## EuOF (europium oxide fluoride) (P4/nmm, no. 129)
r²SCAN results
E_form: -3.6 eV atom⁻¹

## ThSe₃ (thorium triselenide) (P2₁/m, no. 11)
r²SCAN+rVV10 results
static relative permittivity: 10

## LiMnO(PO4) (P-1)
r²SCAN+U fit to orders, Monte Carlo results
Néel temperature from energy mapping: 61 K

## KNaBr₂ (R-3m, no. 166)
HSE06 results
calculated lowest direct bandgap: 5.53 eV